DFT results

Mg4CdS5 [I-4m2] | PET-OMAD-S (machine-learned potential) | frequency of the lowest Γ-point optical mode (negative values denote imaginary frequencies) 51.99 cm-1 | average linear thermal expansion coefficient at 300 K 3.979 ppm/K | Grüneisen parameter at 300 K 0.421 | constant-pressure heat capacity at 300 K 222.9 J/(mol K) | entropy at 298.15 K 291.6 J/(mol K)
IrNi [P4/mmm] | PET-OMAD-S (machine-learned potential) | frequency of the lowest Γ-point optical mode (negative values denote imaginary frequencies) 195.3 cm-1 | average linear thermal expansion coefficient at 300 K 8.128 ppm/K | basal-plane linear expansion coefficient α⊥ at 300 K 6.386 ppm/K | αc at 300 K 11.61 ppm/K | Grüneisen parameter at 300 K 2.150 | constant-pressure heat capacity at 300 K 47.60 J/(mol K)
Heusler TaRu2Al [Fm-3m] | PET-OMAD-S (machine-learned potential) | frequency of the lowest Γ-point optical mode (negative values denote imaginary frequencies) 176.6 cm-1 | average linear thermal expansion coefficient at 300 K 6.474 ppm/K | Grüneisen parameter at 300 K 1.751 | constant-pressure heat capacity at 300 K 91.64 J/(mol K) | entropy at 298.15 K 107.16 J/(mol K)
LaAg2Al3 [P6/mmm] | PBEsol | frequency of the lowest Γ-point optical mode (negative values denote imaginary frequencies) 94.61 cm-1 | average linear thermal expansion coefficient at 300 K 13.86 ppm/K | basal-plane linear expansion coefficient α⊥ at 300 K 15.11 ppm/K | αc at 300 K 11.35 ppm/K | Grüneisen parameter at 300 K 1.900 | constant-pressure heat capacity at 300 K 144.60 J/(mol K)
Mo3Bi [Pm-3n] | PET-OMAD-S (machine-learned potential) | frequency of the lowest Γ-point optical mode (negative values denote imaginary frequencies) 74.27 cm-1 | average linear thermal expansion coefficient at 300 K 8.281 ppm/K | Grüneisen parameter at 300 K 2.265 | constant-pressure heat capacity at 300 K 96.28 J/(mol K) | entropy at 298.15 K 135.84 J/(mol K)
SrBaAgBi [F-43m] | PET-OMAD-S (machine-learned potential) | frequency of the lowest Γ-point optical mode (negative values denote imaginary frequencies) 50.44 cm-1 | average linear thermal expansion coefficient at 300 K 18.99 ppm/K | Grüneisen parameter at 300 K 1.465 | constant-pressure heat capacity at 300 K 101.24 J/(mol K) | entropy at 298.15 K 219.12 J/(mol K)
A15 Ta3Au [Pm-3n] | PBEsol | frequency of the lowest Γ-point optical mode (negative values denote imaginary frequencies) 77.41 cm-1 | average linear thermal expansion coefficient at 300 K 7.361 ppm/K | Grüneisen parameter at 300 K 2.030 | constant-pressure heat capacity at 300 K 101.72 J/(mol K) | entropy at 298.15 K 169.76 J/(mol K)
Ru2GaAl [Fm-3m] | r2SCAN | frequency of the lowest Γ-point optical mode (negative values denote imaginary frequencies) 178.7 cm-1 | average linear thermal expansion coefficient at 300 K 8.606 ppm/K | Grüneisen parameter at 300 K 2.013 | constant-pressure heat capacity at 300 K 94.80 J/(mol K) | entropy at 298.15 K 114.80 J/(mol K)